With r²SCAN with spin–orbit coupling, we obtain for p-type conduction in HgCd₂Te₃ (space group Cc) (remark: The undoped crystal's own electrons and holes change the coefficient by 10 μV/K or more up to 10¹⁸ per cm³ at 600 K and up to 10¹⁹ at 900 K, and the second set's often at heavier doping and lower temperature too. Those values, of which some even have their sign reversed, hang on the gap, and on giving electrons and holes the same relaxation time. r2SCAN usually makes a gap too narrow. HSE06 gives these bands a gap of 0.72 eV) a Seebeck coefficient at 300 K (doping 1e+18 per cm³) of 454 μV/K, a Seebeck coefficient at 300 K (doping 1e+19 per cm³) of 260 μV/K, a Seebeck coefficient at 300 K (doping 1e+20 per cm³) of 99 μV/K and a Seebeck coefficient at 300 K (doping 1e+21 per cm³) of 28 μV/K.
With HSE06 with spin–orbit coupling, we obtain for holes in YAl3N4 (space group Cm) a Seebeck coefficient at 300 K (doping 1e+18 per cm³) of 686 μV/K, a Seebeck coefficient at 300 K (doping 1e+19 per cm³) of 488 μV/K, a Seebeck coefficient at 300 K (doping 1e+20 per cm³) of 290 μV/K and a Seebeck coefficient at 300 K (doping 1e+21 per cm³) of 99 μV/K.
Calculations on p-type conduction in CuHg₂AlS₄ (space group I4̄) with r²SCAN with spin–orbit coupling (remark: The undoped crystal's own electrons and holes change the coefficient by 10 μV/K or more up to 10¹⁹ per cm³ at 600 K and up to 10²⁰ at 900 K, and the second set's often at heavier doping and lower temperature too. Those values, of which some even have their sign reversed, hang on the gap, and on giving electrons and holes the same relaxation time. r2SCAN usually makes a gap too narrow. HSE06 gives these bands a gap of 1.33 eV) yield a Seebeck coefficient at 300 K (doping 1e+18 per cm³) of 606 μV/K, a Seebeck coefficient at 300 K (doping 1e+19 per cm³) of 412 μV/K, a Seebeck coefficient at 300 K (doping 1e+20 per cm³) of 238 μV/K and a Seebeck coefficient at 300 K (doping 1e+21 per cm³) of 103 μV/K.
With HSE06 with spin–orbit coupling, we obtain for p-type conduction in zircon (ZrSiO₄) a Seebeck coefficient at 300 K (doping 1e+18 per cm³) of 637 μV/K, a Seebeck coefficient at 300 K (doping 1e+19 per cm³) of 440 μV/K, a Seebeck coefficient at 300 K (doping 1e+20 per cm³) of 246 μV/K and a Seebeck coefficient at 300 K (doping 1e+21 per cm³) of 101 μV/K.
With r²SCAN with spin–orbit coupling, we obtain for free carriers (electrons) in CuAuTeSe₃ (space group P2₁/m) (remark: The undoped crystal's own electrons and holes change the coefficient by 10 μV/K or more up to 10¹⁹ per cm³ at 300 K, up to 10²⁰ at 600 K and up to 10²⁰ at 900 K, and the second set's often at heavier doping and lower temperature too. Those values hang on the gap, and on giving electrons and holes the same relaxation time. r2SCAN usually makes a gap too narrow. HSE06 gives these bands a gap of 0.37 eV) a Seebeck coefficient at 300 K (doping 1e+18 per cm³) of -21 μV/K, a Seebeck coefficient at 300 K (doping 1e+19 per cm³) of -142 μV/K and a Seebeck coefficient at 300 K (doping 1e+20 per cm³) of -79 μV/K.
With HSE06 with spin–orbit coupling, we obtain for electrons in InGeTaO6 (space group P-31c) a Seebeck coefficient at 300 K (doping 1e+18 per cm³) of -377 μV/K, a Seebeck coefficient at 300 K (doping 1e+19 per cm³) of -189 μV/K, a Seebeck coefficient at 300 K (doping 1e+20 per cm³) of -60 μV/K and a Seebeck coefficient at 300 K (doping 1e+21 per cm³) of -50 μV/K.
Calculations on p-type conduction in La₃SbS₆ (space group Cmc2₁) with HSE06 with spin–orbit coupling yield a Seebeck coefficient at 300 K (doping 1e+18 per cm³) of 677 μV/K, a Seebeck coefficient at 300 K (doping 1e+19 per cm³) of 479 μV/K, a Seebeck coefficient at 300 K (doping 1e+20 per cm³) of 281 μV/K and a Seebeck coefficient at 300 K (doping 1e+21 per cm³) of 84 μV/K.
Calculations on p-type conduction in SiS₂ (space group P2₁/c) with HSE06 with spin–orbit coupling yield a Seebeck coefficient at 300 K (doping 1e+18 per cm³) of 692 μV/K, a Seebeck coefficient at 300 K (doping 1e+19 per cm³) of 494 μV/K, a Seebeck coefficient at 300 K (doping 1e+20 per cm³) of 301 μV/K and a Seebeck coefficient at 300 K (doping 1e+21 per cm³) of 128 μV/K.
With HSE06 with spin–orbit coupling, we obtain for free carriers (electrons) in Cu₂B₂Se₃S (space group C2) a Seebeck coefficient at 300 K (doping 1e+18 per cm³) of -381 μV/K, a Seebeck coefficient at 300 K (doping 1e+19 per cm³) of -193 μV/K, a Seebeck coefficient at 300 K (doping 1e+20 per cm³) of -74 μV/K and a Seebeck coefficient at 300 K (doping 1e+21 per cm³) of -34 μV/K.
Calculations on free carriers (electrons) in Zr₂RuPdSb₂ (space group I4̄2d) with r²SCAN with spin–orbit coupling (remark: The undoped crystal's own electrons and holes change the coefficient by 10 μV/K or more up to 10¹⁸ per cm³ at 900 K, and the second set's often at heavier doping and lower temperature too. Those values hang on the gap, and on giving electrons and holes the same relaxation time. HSE06 gives these bands a gap of 1.14 eV) yield a Seebeck coefficient at 300 K (doping 1e+18 per cm³) of -529 μV/K, a Seebeck coefficient at 300 K (doping 1e+19 per cm³) of -332 μV/K, a Seebeck coefficient at 300 K (doping 1e+20 per cm³) of -152 μV/K and a Seebeck coefficient at 300 K (doping 1e+21 per cm³) of -43 μV/K.
Calculations on free carriers (electrons) in Ag₂HgSiTe₄ (space group I4̄2m) with r²SCAN with spin–orbit coupling (remark: The undoped crystal's own electrons and holes change the coefficient by 10 μV/K or more up to 10¹⁹ per cm³ at 600 K and up to 10¹⁹ at 900 K, and the second set's often at heavier doping and lower temperature too. Those values hang on the gap, and on giving electrons and holes the same relaxation time. r2SCAN usually makes a gap too narrow. HSE06 gives these bands a gap of 0.48 eV) yield a Seebeck coefficient at 300 K (doping 1e+18 per cm³) of -135 μV/K, a Seebeck coefficient at 300 K (doping 1e+19 per cm³) of -113 μV/K and a Seebeck coefficient at 300 K (doping 1e+20 per cm³) of -53 μV/K.
With r²SCAN with spin–orbit coupling, we obtain for p-type conduction in ZnC₄N₂H₄I₂ (space group P2₁/m) a Seebeck coefficient at 300 K (doping 1e+18 per cm³) of 696 μV/K, a Seebeck coefficient at 300 K (doping 1e+19 per cm³) of 497 μV/K, a Seebeck coefficient at 300 K (doping 1e+20 per cm³) of 300 μV/K and a Seebeck coefficient at 300 K (doping 1e+21 per cm³) of 108 μV/K.